formula, symmetry, functional, absorption cross section per unit volume of a small sphere in water from 400 to 700 nm [μm²/μm³], absorption cross section per unit volume of a small sphere in water from 700 to 1350 nm [μm²/μm³]
tetragonal Au4Ag4Cu, I4/mmm, r2SCAN, 38, 0.85
tetragonal Bi4PtPd3Sr2, P-4m2, r²SCAN+rVV10, 26, 6.4
hexagonal GaIr3Zr2, P63/mmc, r2SCAN, 12, 3.8
tetragonal ZnCuCa4, P4/mmm, r2SCAN, 54, 6.4
Ca2Au4Ga3Ge, P-4m2, r2SCAN, 26, 3.6
tetragonal Al3Zn4AgCa2, P-4m2, r2SCAN, 21, 4.3
hexagonal FeScP, P-62m, r2SCAN, 13, 5.2
orthorhombic GaTi2B2, Cmmm, r2SCAN, 13, 5.3
tetragonal AgTl2F6, P42/mnm, r2SCAN, 14, 27
tetragonal Ir3RhCa2As4, P-4m2, r2SCAN, 22, 6.2
tetragonal ZnNi9Fe2, P4/mmm, r2SCAN, 13, 3.5
rhombohedral GaNi3Sc4, R-3m, r2SCAN, 17, 12
trigonal Zn4Ag2Pd2Ba3, P-3m1, r2SCAN, 25, 6.9
tetragonal Sn3RhY, I4mm, r2SCAN, 13, 3.8
tetragonal In2RhRu, P4/mmm, r2SCAN, 18, 7.0
tetragonal AlGa4Zn3La2, P-4m2, r2SCAN, 11, 4.8
triclinic VYbO3, P-1, r²SCAN+U, 3.5, 8.1
Pd8Al2Sb, Imm2, r2SCAN, 20, 6.2
rhombohedral Mg9YSr2, R-3m, r2SCAN, 20, 5.1
Y2Si, Cmcm, r2SCAN, 17, 5.9
orthorhombic Zn2Pr, Imma, r2SCAN, 20, 5.5
orthorhombic In4PdSr, Cmcm, r2SCAN, 17, 3.5
tetragonal Co2MoTi3, P4/mmm, r2SCAN, 9.5, 4.3
tetragonal Ni9Co2Cr, P4/mmm, r2SCAN, 12, 3.1